{"formula": "HoPO4", "sg": "I41/amd", "xc": "r²SCAN, at 300 K with vibrations", "volume of the unit cell [Å³]": 284.4, "number of formula units Z": 4}
{"formula": "V3Ni4Pt2", "sg": "Immm, no. 71", "xc": "DFT (r2SCAN)", "volume of the unit cell (18 atoms) [Å³]": 221.8, "volume per atom [Å³]": 12.32}
{"formula": "NaPd2AuSi2", "sg": "Imma, no. 74", "xc": "DFT (r2SCAN)", "volume of the unit cell (Z = 4) [Å³]": 409.9}
{"formula": "SrNbOsGa", "sg": "F-43m, no. 216", "xc": "DFT (LDA)", "volume of the unit cell (16 atoms) [Å³]": 278.7, "volume per atom [Å³]": 17.42}
{"formula": "W3Si5C8", "sg": "P3m1, no. 156", "xc": "DFT (r2SCAN)", "volume of the unit cell [Å³]": 181.3, "number of formula units Z": 1, "volume per atom [Å³]": 11.33}
{"formula": "Pd3Cd3As2", "sg": "Pm, no. 6", "xc": "DFT (PBE)", "volume of the unit cell (8 atoms) [Å³]": 156.9}
{"formula": "SnPb2STe2", "sg": "C2/c, no. 15", "xc": "PET-OMat-S (machine-learned potential)", "volume of the unit cell [Å³]": 763.2, "number of formula units Z": 4}
{"formula": "Nb6AgPd3", "sg": "Amm2", "xc": "MS0", "volume of the unit cell [Å³]": 335.1, "number of atoms in the cell": 20}
{"formula": "ScHBr2", "sg": "R3m, no. 160", "xc": "r²SCAN+rVV10", "volume of the unit cell (hexagonal axes, Z = 3) [Å³]": 231.1}
{"formula": "Cu2ZrSe3", "sg": "C2/m, no. 12", "xc": "PET-OMat-S (machine-learned potential)", "volume of the unit cell (24 atoms) [Å³]": 516.4}
{"formula": "zinc-blende PbTe", "xc": "DFT (LDA)", "volume of the unit cell (Z = 4) [Å³]": 365.2}
{"formula": "KNa2Au3As2", "sg": "R-3m", "xc": "r²SCANh", "volume of the unit cell (hexagonal axes, 24 atoms) [Å³]": 574.6, "volume per atom [Å³]": 23.94}